Calculated properties

With r2SCAN+rVV10, we obtain for a-HfO2-Al2O3-SiO2 (molar ratio 62.1:24.2:13.7) (remark: a learned potential made the glass) an ion-clamped dielectric constant of 3.55 and an ε_static of 14.3.